Simulation summary

crystal & space group & theory & result \\
\hline
C₆H₆ClN₃ & P2₁/c & r²SCAN+rVV10 & dNN(H–N) 1.01 Å; dNN(C–H) 1.08 Å; dNN(C–N) 1.16 Å; distance between nearest carbon atoms 1.36 Å; dNN(H–Cl) 2.07 Å \\
Rb₂Pa₂PuTe₆ & C2/m & r²SCAN+rVV10 & dNN(Pa–Te) 3.11 Å; dNN(Pu–Te) 3.19 Å; dNN(Rb–Te) 3.63 Å \\
Cs3Na3MnCl8 & R-3m & r²SCAN+U+rVV10 & dNN(Mn–Cl) 2.59 Å; dNN(Na–Cl) 2.80 Å; dNN(Cs–Cl) 3.38 Å \\
TiMoCr4 & F-43m & r2SCAN meta-GGA & distance between nearest chromium atoms 2.40 Å; dNN(Mo–Cr) 2.81 Å; dNN(Ti–Cr) 2.82 Å \\
TaNi₃S₄ & P4̄3m & r2SCAN meta-GGA & dNN(Ta–S) 2.30 Å; dNN(Ni–S) 2.31 Å \\
AcURu₂ & R3̄m & r2SCAN meta-GGA & dNN(U–Ru) 2.59 Å; dNN(Ac–Ru) 3.46 Å \\
BaSr₂FeO₅ & Immm & r²SCAN+U & dNN(Fe–O) 1.92 Å; dNN(Sr–O) 2.47 Å; dNN(Ba–O) 2.89 Å \\
MnCr2MoO8 & Cmmm & r²SCAN+U & dNN(Cr–O) 1.91 Å; dNN(Mn–O) 1.92 Å; dNN(Mo–O) 1.92 Å \\
Sc₈Si₃AsTe₄ & R3̄m & r2SCAN meta-GGA & dNN(Sc–Si) 2.71 Å; dNN(Sc–As) 2.74 Å; dNN(Sc–Te) 2.97 Å \\
Mg₃Si₆As₈ & P4₃32 & r2SCAN meta-GGA & distance between nearest silicon atoms 2.31 Å; dNN(Si–As) 2.34 Å; dNN(Mg–As) 2.59 Å \\
Ta₃Rh₂Pt₃ & Immm & r2SCAN meta-GGA & dNN(Ta–Rh) 2.66 Å; distance between nearest platinum atoms 2.77 Å; dNN(Ta–Pt) 2.77 Å \\
Tm3Sb & P42/n & r²SCAN+rVV10 & dNN(Tm–Sb) 3.08 Å \\
Sr₂PdAuSb₂ & P6̄m2 & r²SCAN+rVV10 & dNN(Au–Sb) 2.65 Å; dNN(Pd–Sb) 2.65 Å; dNN(Sr–Pd) 3.43 Å \\
Nb₃Ru₃Pd₂ & Pmmm & r2SCAN meta-GGA & dNN(Nb–Ru) 2.66 Å; dNN(Ru–Pd) 2.76 Å \\
La₃Ni₂Si₃ & Cmcm & r2SCAN meta-GGA & dNN(Ni–Si) 2.40 Å; dNN(La–Ni) 2.99 Å; dNN(La–Si) 3.02 Å \\
TlIn₄S₅Br & P2₁/m & r2SCAN meta-GGA & dNN(In–S) 2.52 Å; dNN(In–Br) 2.89 Å; dNN(Tl–S) 3.22 Å \\
Y3MgIn2 & Cmmm & r2SCAN meta-GGA & dNN(Y–In) 3.17 Å; dNN(Y–Mg) 3.25 Å \\
Sc₆PdZn₅ & Cmmm & r2SCAN meta-GGA & dNN(Sc–Zn) 2.85 Å; dNN(Sc–Pd) 2.86 Å \\
LaTaIr & P4/nmm & r2SCAN meta-GGA & dNN(Ta–Ir) 2.59 Å; dNN(La–Ir) 3.07 Å \\
K₂CeHfS₄ & P2/m & r²SCAN+rVV10 & dNN(Hf–S) 2.60 Å; dNN(Ce–S) 2.83 Å; dNN(K–S) 3.05 Å \\
BaSr₃Pd₂O₄F₄ & P4mm & r2SCAN meta-GGA & dNN(Pd–O) 2.04 Å; dNN(Sr–F) 2.48 Å; dNN(Ba–F) 2.62 Å \\
As₂O₃ & P2₁ & r²SCAN+rVV10 & dNN(As–O) 1.78 Å \\
MnPS & Pmn21 & r2SCAN meta-GGA & dNN(P–S) 2.13 Å; dNN(Mn–P) 2.46 Å \\
Sm₃FeAlS₇ & P6₃ & r2SCAN meta-GGA & dNN(Al–S) 2.23 Å; dNN(Fe–S) 2.49 Å; dNN(Sm–S) 2.81 Å \\